Calculated properties

Within DFT (r2SCAN), rhombohedral intermetallic Ca3Mg2Cu7 (R-3m, no. 166) is found to have a distance between nearest copper atoms of 2.54 Å, a shortest Mg–Cu bond length of 2.65 Å, a shortest Ca–Cu bond length of 3.02 Å and a shortest Ca–Mg bond length of 3.10 Å.

Within DFT (r2SCAN), monoclinic LaCaSrSbO6 (Pc, no. 7) is found to have an average partial charge on strontium by Bader partitioning of 1.62 e, an average partial charge on calcium by Bader partitioning of 1.57 e, an average partial charge on lanthanum by Bader partitioning of 2.16 e, an average partial charge on antimony by Bader partitioning of 3.03 e and an average partial charge on oxygen by Bader partitioning of -1.40 e.

Within hybrid DFT (HSE06), hexagonal calcium molybdenum nitride CaMoN2 (P63/mmc, no. 194) is found to have a formation energy from the elements of -0.90 eV/atom.

Within DFT (r2SCAN), ScSi on O-terminated diamond(001) is found to have an energy per unit interface area of -5.95 J/m².